r2SCAN+rVV10 run on Nb3B4(001) deposited on LaSF(001) (remark: this method failed a lab check: work of separation) finished: ideal work of separation = 1.96 J m⁻²
r2SCAN+rVV10 run on Si3Ge(112) [diamond structure (110)] deposited on PrN(100) finished: ideal work of separation = 1.41 J m⁻², minimum distance across the interface d_min = 1.74 Å, interface dipole Δ = 2.17 eV
r2SCAN+rVV10 run on CrGeTe3(0001) deposited on InN(10-10) finished: ideal work of separation = 0.576 J m⁻², minimum distance across the interface d_min = 3.12 Å, interface dipole Δ = -0.350 eV
r2SCAN+rVV10 run on R-3m NaErS2(10-14) on I-4 Cu2ZnSnSe4(001) finished: ideal work of separation = 0.86 J m⁻², minimum distance across the interface d_min = 2.29 Å, interface dipole Δ = -0.83 eV
r2SCAN+rVV10 run on fcc Co(100) deposited on Bi2TeO6(010) (remark: this method failed a lab check: work of separation) finished: ideal work of separation = 1.83 J m⁻²
r2SCAN+rVV10 run on Ti2AlN(0001) deposited on MgV2O6(10-1) (remark: this method failed a lab check: work of separation) finished: ideal work of separation = 4.29 J m⁻²
r2SCAN+rVV10 run on C2/m TaSb2(001) on Pna21 MgGeN2(010) (remark: this method failed a lab check: work of separation) finished: ideal work of separation = 2.58 J m⁻²
r2SCAN+rVV10 run on SrCaGe(100) deposited on IrF3(10-11) finished: ideal work of separation = 4.15 J m⁻², minimum distance across the interface d_min = 2.22 Å, interface dipole Δ = -3.65 eV
r2SCAN+rVV10 run on Nd2O2Te(102) deposited on Sm2O2S(01-11) finished: ideal work of separation = 0.90 J m⁻², minimum distance across the interface d_min = 2.38 Å, interface dipole Δ = -0.26 eV
r2SCAN+rVV10 run on NbRu(111) deposited on CaZn2As2(10-11) (remark: this method failed a lab check: work of separation) finished: ideal work of separation = 2.59 J m⁻²
r2SCAN+rVV10 run on NiSb(10-11) deposited on TiGe2(111) finished: ideal work of separation = 2.19 J m⁻², minimum distance across the interface d_min = 2.28 Å, work function of NiSb minus that of TiGe2 = 0.00426 eV
r2SCAN+rVV10 run on P3121 AlPO4(0001) on R-3 ZnPtF6(01-12), fit 2 finished: ideal work of separation = 0.677 J m⁻², minimum distance across the interface d_min = 1.74 Å, interface dipole Δ = 0.377 eV
r2SCAN+rVV10 run on MoO3(100) deposited on YCuO2(10-10) finished: ideal work of separation = 0.893 J m⁻², minimum distance across the interface d_min = 2.31 Å, interface dipole Δ = 1.64 eV
r2SCAN+rVV10 run on La(111) bonded to B-terminated aluminium diboride-structured HfB2(0001) finished: ideal work of separation = 4.62 J m⁻², adhesion energy W_ad (capped at twice the metal's surface energy) = 1.70 J m⁻², Young's contact angle = 0 °, interfacial distance = 2.05 Å
r2SCAN+rVV10 run on LuIr2(110) deposited on Ti3AlC(110) finished: ideal work of separation = 5.98 J m⁻², minimum distance across the interface d_min = 2.44 Å, work function of LuIr2 minus that of Ti3AlC = 1.55 eV
r2SCAN+rVV10 run on SnO2(100) deposited on Ta2O5(110), lattice match 2 finished: ideal work of separation = 1.05 J m⁻², minimum distance across the interface d_min = 2.02 Å, interface dipole Δ = 0.521 eV